DFT results

Formula & Space group & measured & Theory & Remark & Result \\
\hline
InGa$_{4}$N$_{3}$Bi$_{2}$ & R3m & - & r2SCAN & - & crystal density 7.635 g/cc; mean nearest-neighbour distance 2.295 Å; lattice parameter a 3.320 Å; c 58.35 Å; average of the 4 shortest interatomic distances from the N site 2.040 Å \\
Al$_{2}$CuSe$_{4}$ & I-42m & - & r2SCAN & - & crystal density 4.40 g/cc; ΔE vs. competing phases 40 meV per atom; cohesive energy of the solid 3.78 eV per atom; total density of states (TDOS) at E$_{F}$ 0.59 per eV per atom \\
WGa & C2/m & - & r2SCAN & - & crystal density 11.61 g/cc; ΔE vs. competing phases 74 meV per atom; cohesive energy of the solid 5.39 eV per atom; total density of states (TDOS) at E$_{F}$ 0.21 per eV per atom \\
Ta3Sb4 & C2/m & - & r2SCAN+rVV10 & - & crystal density 11.10 g/cc; ΔE vs. competing phases 100 meV per atom; cohesive energy of the solid 5.28 eV per atom; total density of states (TDOS) at E$_{F}$ 0.38 per eV per atom \\
IrO2 & P42/mnm & density 11.7 g/cm³, cohesive energy 4.6736 eV per atom (tetragonal, 0 K) & r2SCAN & - & crystal density 11.70 g/cc; ΔE vs. competing phases -246 meV per atom; cohesive energy of the solid 5.22 eV per atom; total density of states (TDOS) at E$_{F}$ 0.47 per eV per atom \\
SnO$_{2}$ (stannic oxide) & Pbca & SnO2 (P42/mnm): cohesive energy 1381.1 kJ/mol (atomisation enthalpy at 298 K); SnO2 (tetragonal, P42/mnm): density 7 g/cm³ & r2SCAN+rVV10 & - & crystal density 6.66 g/cc; ΔE vs. competing phases 68 meV per atom; cohesive energy of the solid 4.94 eV per atom \\
amorphous 80.2SiO$_{2}$-16.8P$_{2}$O$_{5}$-3K$_{2}$O (mol%) & - & - & r2SCAN+rVV10 & a learned potential made the glass & mass per unit volume 2.333 g/cc; tensile modulus 55.334 GPa; average cation coordination number 4.149; average bond length 1.700 Å; ΔE$_{form}$ -2.732 eV per atom \\
Ta3Ni2Ga & C2/m & - & r2SCAN & - & crystal density 13.91 g/cc; ΔE vs. competing phases 1 meV per atom; cohesive energy of the solid 6.33 eV per atom; total density of states (TDOS) at E$_{F}$ 0.68 per eV per atom \\
V$_{2}$MgO$_{4}$ & I4$_{1}$/amd & V2MgO4 (spinel, Fd-3m): density 4.246 g/cm³ (X-ray density) & r2SCAN & - & crystal density 4.27 g/cc; ΔE vs. competing phases -24 meV per atom; cohesive energy of the solid 5.97 eV per atom \\
amorphous 65SnO$_{2}$-35ZnO (mol%) & - & - & r2SCAN+rVV10 & a learned potential made the glass & mass per unit volume 6.379 g/cc; tensile modulus 119 GPa; average cation coordination number 5.41; average bond length 2.048 Å; ΔE$_{form}$ -1.71 eV per atom \\
InGa3Al2P4As2 & Cm & - & r2SCAN & - & crystal density 4.096 g/cc; mean nearest-neighbour distance 2.389 Å; lattice parameter a 20.57 Å; unit-cell edge length b 3.966 Å; c 6.869 Å; β angle of the conventional unit cell 109.5 deg \\
YCu3O6 & C2/c & - & r2SCAN & - & crystal density 5.52 g/cc; ΔE vs. competing phases 66 meV per atom; cohesive energy of the solid 4.71 eV per atom \\
amorphous 78.8TiO$_{2}$-17.6ZnO-3.6Ta$_{2}$O$_{5}$ (mol%) & - & - & r2SCAN+rVV10 & a learned potential made the glass & mass per unit volume 4.590 g/cc; tensile modulus 117.321 GPa; average cation coordination number 5.553; average bond length 1.956 Å; ΔE$_{form}$ -3.081 eV per atom \\
SbB$_{15}$Se$_{16}$ & Cm & - & r2SCAN+D4 & - & crystal density 4.67 g/cc; ΔE vs. competing phases 147 meV per atom \\
Zn2O(CO3) & Cmcm & - & r2SCAN+rVV10 & - & crystal density 4.73 g/cc; cohesive energy of the solid 4.78 eV per atom \\
LuLiO2 & P63/mmc & - & PBEsol & - & crystal density 6.292 g/cc; mean nearest-neighbour distance 1.889 Å; lattice parameter a 3.369 Å; c 11.48 Å; average of the 2 shortest interatomic distances from the Li site 1.774 Å \\
amorphous 51.5In$_{2}$O$_{3}$-39.4SnO$_{2}$-9.1WO$_{3}$ (mol%) & - & - & r2SCAN+rVV10 & a learned potential made the glass & volumetric mass density 6.85 g/cc \\
ScPd2Zn2 & R-3m & - & r2SCAN & elastically unstable & crystal density 8.31 g/cc \\
ordered Mg$_{0.5}$Hg$_{0.5}$O & R-3m & - & r2SCAN & - & crystal density 8.00 g/cc; ΔE vs. competing phases -2 meV per atom; cohesive energy of the solid 3.65 eV per atom \\
amorphous La60Si35Y5 oxide & - & - & a learned potential & - & density (d) 5.106 g/cc; atom density 66.111 atoms/nm³; average cation coordination number 6.079 \\
Pt$_{2}$CdSe$_{3}$ & P-3m1 & - & r2SCAN & - & crystal density 9.67 g/cc; ΔE vs. competing phases 15 meV per atom; cohesive energy of the solid 3.84 eV per atom; total density of states (TDOS) at E$_{F}$ 0.11 per eV per atom \\
Ta$_{2}$N$_{3}$F & C2/m & - & r2SCAN & - & crystal density 8.46 g/cc; ΔE vs. competing phases 26 meV per atom; cohesive energy of the solid 6.88 eV per atom \\
ThZrSe6 & Pm & - & r2SCAN+rVV10 & - & crystal density 6.21 g/cc; ΔE vs. competing phases 50 meV per atom; cohesive energy of the solid 4.93 eV per atom \\
CaAu4Ge2 & C2/m & - & r2SCAN & - & crystal density 11.20 g/cc; ΔE vs. competing phases 31 meV per atom; cohesive energy of the solid 3.71 eV per atom; total density of states (TDOS) at E$_{F}$ 0.19 per eV per atom \\
Cr$_{7}$LaCa$_{7}$SiO$_{32}$ & I222 & - & r2SCAN+U & - & crystal density 3.33 g/cc; ΔE vs. competing phases 34 meV per atom \\
a-Hf$_{0.46}$Zr$_{0.36}$Al$_{0.18}$O$_{1.56}$N$_{0.233}$ & - & - & r2SCAN+rVV10 & a learned potential made the glass & volumetric mass density 7.18 g/cc \\
Ge$_{3}$Te$_{4}$ & R-3m & - & r2SCAN+rVV10 & - & crystal density 6.35 g/cc; ΔE vs. competing phases 30 meV per atom; total density of states (TDOS) at E$_{F}$ 0.59 per eV per atom \\
Ni$_{2}$Cu$_{2}$O$_{5}$ & C2/m & - & r2SCAN+U & - & crystal density 6.28 g/cc; ΔE vs. competing phases 89 meV per atom \\
Cs2RbScF6 & Fm-3m & - & r2SCAN & - & crystal density 4.117 g/cc; mean nearest-neighbour distance 2.345 Å; lattice parameter a 9.372 Å; average of the 6 shortest interatomic distances from the Sc site 2.018 Å \\
Al$_{5}$Mo$_{3}$Ti$_{2}$ & C2/m & - & r2SCAN & - & crystal density 5.61 g/cc; ΔE vs. competing phases 46 meV per atom; cohesive energy of the solid 4.76 eV per atom; total density of states (TDOS) at E$_{F}$ 0.43 per eV per atom \\
MoNiP & P-62m & density 8.26 g/cm³ (ordered Fe2P (C22) type, measured density) & r2SCAN & - & crystal density 8.47 g/cc; ΔE vs. competing phases -43 meV per atom; cohesive energy of the solid 5.14 eV per atom; total density of states (TDOS) at E$_{F}$ 0.79 per eV per atom \\
RbB$_{6}$ (rubidium hexaboride) & Pm-3m & - & r2SCAN & - & crystal density 3.21 g/cc; total density of states (TDOS) at E$_{F}$ 0.18 per eV per atom \\